Calculated properties

Task: estimate the r²SCAN with HSE06 band edges result for the V_Al defect in AlGeO3 [No. 162].
Answer: (-2/-3) triple acceptor level above the valence band 2.96 eV and (-2/-3) triple acceptor level below the conduction band 2.07 eV

Q: What does PET-MAD-S 1.6 (machine-learned potential) give for Pb2PdLaSi [No. 107] (using the LaPdGe2Si cell parameters)?
A: The frequency of the lowest Γ-point optical mode (negative values denote imaginary frequencies) is 90.45 1/cm.